{"formula": "orthorhombic thallium monoiodide", "case": "(0 1 0)-oriented surface, terminated by Tl over I, from the bulk band edges", "experiment": "TlI (Cmcm): surface ionisation energy 5.6 eV (photoelectric emission)", "xc": "HSE", "surface IP [eV]": 5.39}
{"formula": "barium zirconium titanium oxide (Ba3Zr2TiO9)", "sg": "P-3m1", "case": "(10-10)-oriented surface, terminated by half a layer of O over BaZrO, 2 O and BaZrO, from the bulk band edges", "xc": "HSE", "surface IP [eV]": 7.12}
{"formula": "scandium sesquitelluride (Sc2Te3)", "sg": "C2/m", "case": "(0 1 0)-oriented surface, 6.1 Å slab", "xc": "GGA-PBEsol", "surface IP [eV]": 4.75}
{"formula": "strontium dialuminate (SrAl4O7)", "sg": "C2/c", "case": "(1 1 0)-oriented surface, terminated by AlO over O, from the bulk band edges", "xc": "r²SCAN", "surface IP [eV]": 6.00}
{"formula": "ordered Cs0.4Li0.6I", "sg": "C2/m", "case": "(0 1 0)-oriented surface, 9.3 Å slab", "xc": "r²SCAN+D3(BJ)-ATM", "surface IP [eV]": 5.98}
{"formula": "Ba2ZnTeO6", "sg": "Fm-3m", "case": "(1 1 1)-oriented surface, terminated by half a layer of Zn over BaO3, from the bulk band edges", "xc": "HSE", "surface IP [eV]": 5.76}
{"formula": "GeSeS", "sg": "P2_1/c", "case": "(1 0 0)-oriented surface, terminated by SeS over Ge, from the bulk band edges", "xc": "HSE", "surface IP [eV]": 6.53}
{"formula": "ordered Mg0.75Cd0.25Se", "sg": "P-43m", "case": "(1 1 0)-oriented surface, terminated by Mg2Se2 over MgCdSe2, from the bulk band edges", "xc": "HSE", "surface IP [eV]": 6.70}